Within r2SCAN+U, CrAsO4 (Pnma) is found to have a mean Bader charge (Cr) of 1.95 e, a mean Bader charge (As) of 2.85 e and a mean Bader charge (O) of -1.20 e.
YAu2ZnGa (I-4m2) was studied in r2SCAN, where its mean Bader charge (Y) equals 1.86 e, its mean Bader charge (Au) equals -1.28 e, its mean Bader charge (Zn) equals 0.34 e and its mean Bader charge (Ga) equals 0.37 e.